Sr2RuGaN in P4/mmm was studied in r²SCAN, where its density of electronic states at εF equals 0.40 per eV per atom.
Mg2Zn5Ga4 in Immm was studied in r²SCAN, where its density of electronic states at εF equals 0.27 per eV per atom.
Pd8AlBi2 in C2/m was studied in r²SCAN, where its density of electronic states at εF equals 0.35 per eV per atom.
Within r²SCAN, Ti4Ir2Pd3 in C2/m is found to have a density of electronic states at εF of 0.80 per eV per atom.
Within r²SCAN, Ca2InSn in P4/mmm is found to have a density of electronic states at εF of 0.31 per eV per atom.
Co6Pt12Cu in R-3 was studied in r²SCAN, where its density of electronic states at εF equals 0.77 per eV per atom.
Within r²SCAN, Ag3Au12Al in P4/mmm is found to have a density of electronic states at εF of 0.29 per eV per atom.
Within r²SCAN, Sc5MgAl3 in P63/mcm is found to have a density of electronic states at εF of 0.71 per eV per atom.
Within r²SCAN+rVV10, Sr2SnGeN in P21/m is found to have a density of electronic states at εF of 0.24 per eV per atom.
Within r²SCAN, Sc6ZrIn3 in P21/m is found to have a density of electronic states at εF of 0.82 per eV per atom.
La2Pd4In3 in Cmce was studied in r²SCAN, where its density of electronic states at εF equals 0.63 per eV per atom.
Mg3TiPt4 in Pmma was studied in r²SCAN, where its density of electronic states at εF equals 0.36 per eV per atom.